Computed values

With r²SCAN+rVV10, we obtain for CuIn2AsTe2 (Imm2) a volume of the unit cell (Z = 2) of 352.4 Å³.
Calculations on PaTlO3 (Pm-3m) with r²SCAN yield a volume of the unit cell of 83.90 Å³ and a number of formula units Z of 1.
Calculations on TaTlS3 (Pnma) with PBE0 yield a volume of the unit cell (Z = 4) of 482.8 Å³.
Calculations on GaAs with PET-OMat (a learned potential that was trained on PBE), at its own relaxed structure and not DFT's yield a volume of the unit cell of 190.6 Å³ and a number of atoms in the cell of 8.
Calculations on KI3 (I-4m2) with PBE yield a volume of the unit cell of 456.5 Å³ and a number of formula units Z of 2.
With r²SCAN+D3(BJ)-ATM, we obtain for AlPSiS (P3m1) a volume of the unit cell (4 atoms) of 85.53 Å³ and a volume per atom of 21.38 Å³.
Calculations on Al2CaGe2 (P-3m1) with r²SCAN yield a volume of the unit cell of 107.6 Å³ and a number of formula units Z of 1.
With r²SCAN, we obtain for GaFe3TiHf (R3m) a volume of the unit cell (hexagonal axes, Z = 3) of 255.4 Å³ and a volume per atom of 14.19 Å³.
Calculations on PbTaSe2 (P-6m2) with PBEsol yield a volume of the unit cell (4 atoms) of 94.65 Å³.
With r²SCAN, we obtain for NiSrO3 (I4/mcm) a volume of the unit cell (20 atoms) of 219.4 Å³.
With PBE+D3(BJ), we obtain for MoWSe2Te2 (P3m1) a volume of the unit cell of 131.2 Å³, a number of formula units Z of 1 and a volume per atom of 21.86 Å³.
With PET-OMat-S (machine-learned potential), we obtain for In2Ir2Fe2TiZr (P-4m2) a volume of the unit cell of 127.1 Å³ and a number of formula units Z of 1.